## chalcopyrite CuBSe₂, Cl_Se, 1 in every 16 substituted
r2SCAN+rVV10 results
theoretical energy separation between the highest filled and lowest empty states: 0.000 eV

## In₆NAs₅ (Cm, monoclinic), neutral Hᵢ, 36-atom simulation cell
DFT (PBEsol) results
theoretical energy separation between the highest filled and lowest empty states: 0.000 eV

## AcCd₂BiO₆ (R3, rhombohedral)
DD-RSH-CAM results
theoretical energy separation between the highest filled and lowest empty states: 3.209 eV

## RbAgPtF₆ (P312, trigonal), O_F, O doping level: 5.56%
HSE06 hybrid DFT results
theoretical energy separation between the highest filled and lowest empty states: 2.218 eV
total spin moment per cell: 1 μ_B
maximum atom-resolved spin moment: 0.507 μ_B

## In₂PSb (Pm, monoclinic), neutral In_P (site 2 of 3), 24-atom simulation cell
DFT (PBEsol) results
theoretical energy separation between the highest filled and lowest empty states: 0.000 eV

## GaAl₂B₂N₅ (Imm2, orthorhombic), Si_Ga, 1 in every 5 substituted
HSE06 hybrid DFT results
theoretical energy separation between the highest filled and lowest empty states: 0.000 eV

## MgCd7Se6Te2 (C2), neutral Li interstitial, 32-atom cell
HSE06 hybrid DFT results
theoretical energy separation between the highest filled and lowest empty states: 0.000 eV

## In8P3AsSb4 (Pm), neutral In vacancy (site 7 of 8), 32-atom cell
OFR2 results
theoretical energy separation between the highest filled and lowest empty states: 0.000 eV